DFT results

formula, space group, theory, result
Nb2Co3Al, "P4/mmm, no. 123", PBEsol, unit cell volume 76.84 Å³; number of formula units Z 1
CsInS3, "P2_1/c, no. 14", r2SCAN+rVV10, unit cell volume (Z = 4) 618.8 Å³